B2F10HNd [P21/m, #11]; r2SCAN; hole mass (along b): 1.9 m_e